Calculated properties

Formula & Symmetry & Theory & net μ$_{spin}$ (SOC) [μB per formula unit] \\
\hline
Sr$_{12}$Pd$_{6}$Bi & Im$\bar{3}$ & DFT-r2SCAN & 1.33 \\
V$_{12}$W$_{3}$Mo & P4/mmm & DFT-r2SCAN & 4.20 \\
Y$_{8}$IrZn$_{2}$ & C2/m & DFT-r2SCAN & 0.34 \\
Ba$_{5}$Pt$_{2}$Sn & I4/mcm & DFT-r2SCAN & 0.25 \\
Mn$_{3}$Pd$_{4}$Sn & I4/mmm & DFT-r2SCAN & 4.71 \\
MgPtO2 & Cmmm & DFT-r2SCAN & 0.00 \\
W$_{13}$Mn$_{3}$ & Amm2 & DFT-r2SCAN & 6.39 \\
Tl2AcPu3O12 & C2/m & r2SCAN+U & 0.97 \\